Formula & Space group & Theory & Average Drude plasma frequency calculated with r2SCAN [eV] \\
\hline
ZrTe$_2$ (zirconium ditelluride) & P-3m1, No. 164 & r²SCAN, from the Fermi surface & 2.33 \\